First-principles data

CaF2-type PtGa2 | DFT-PBEsol | unit cell volume: 207.3 Å³ | number of atoms in the cell: 12
pyrite-type NiS2 in Pa-3 | vdW-DF2 | unit-cell volume (12 atoms): 205.9 Å³ | volume per atom: 17.16 Å³
Ti2Rh in I4/mmm | SG4 | volume of the conventional unit cell (Z = 2): 89.23 Å³ | volume per atom: 14.87 Å³
HfTaB4 in Pmmm | SevenNet-l3i5 (machine-learned potential) | volume of the conventional unit cell: 57.58 Å³ | number of formula units Z: 1
Sc5Ge3 in P63/mcm | RPBE | unit cell volume (16 atoms): 333.9 Å³
Sr2WInO6 in Fm-3m | DFT-PBEsol | unit cell volume: 536.6 Å³ | number of atoms in the cell: 40
CrSbO4 (chromium antimonate) in Cmmm | DFT (r2SCAN) | cell volume V: 129.4 Å³ | number of atoms in the cell: 12
Hf3ScTi4Si8 in Pm | PET-OMat-S (machine-learned potential) | conventional cell volume (Z = 1): 258.8 Å³
lonsdaleite-type tin | DFT (r2SCAN) | volume of the unit cell: 141.5 Å³ | number of atoms in the cell: 4
BaSrV2S6 in P-6m2 | DFT-PBE | volume of the unit cell: 218.0 Å³ | number of formula units Z: 1
CdBe4Te5 in I-4m2 | DFT (r2SCAN) | conventional cell volume (20 atoms): 497.6 Å³
Li2NH (lithium imide) in Pnma | DFT (r2SCAN) | conventional cell volume (16 atoms): 132.2 Å³ | volume per atom: 8.260 Å³
MgPbS2 in P-4m2 | MACE-MPA-0 (machine-learned potential) | volume of the conventional unit cell (4 atoms): 117.1 Å³ | volume per atom: 29.26 Å³
RuAgGaAl in F-43m | r²SCAN+D3(BJ)-ATM | unit-cell volume: 230.5 Å³ | number of formula units Z: 4
ordered Sn0.5Ge0.25Si0.25 in P-4m2 | DFT (r2SCAN) | cell volume (4 atoms): 111.7 Å³
Zr2NiGe2 in C2/m | DFT (r2SCAN) | unit cell volume: 337.0 Å³ | number of atoms in the cell: 20
ordered Ga0.75Al0.25As in R3m | PET-OMAD-S (machine-learned potential) | cell volume V (hexagonal axes): 546.5 Å³ | number of atoms in the cell: 24
HfNi2Te3 in C2/m | DFT (r2SCAN) | unit cell volume: 560.0 Å³ | number of formula units Z: 4 | volume per atom: 23.33 Å³
Cr3Si (trichromium silicide) in Pm-3n | MACE-MPA-0 (machine-learned potential) | unit-cell volume: 91.13 Å³ | number of formula units Z: 2 | volume per atom: 11.39 Å³
Cs2SrZnBr6 in I4/m | DFT-PBE | unit cell volume: 730.3 Å³ | number of formula units Z: 2
AgZn2GaO4 in P2/m | PBE+D3 | unit cell volume (Z = 1): 91.66 Å³
ScB2C2 in I4/mcm | DFT (r2SCAN) | conventional cell volume (Z = 4): 181.9 Å³
ThTiO4 in I41/amd | hybrid DFT (HSE06) | unit-cell volume: 355.0 Å³ | number of atoms in the cell: 24
Ti6PtTe2 in P-62m | DFT-PBEsol | volume of the unit cell: 158.3 Å³ | number of formula units Z: 1 | volume per atom: 17.59 Å³